First-principles data

Crystal & Space group & Method & Remark & Energy of mixing from Ta2WVS8 and Nb2WVS8 in the Pmm2 structure [meV/atom] \\
\hline
TaNbWVS$_{8}$ & Pmm2, orthorhombic & HSE06+D3(BJ) & doubtful: it includes the strain energy of another functional's geometry & -3.869 \\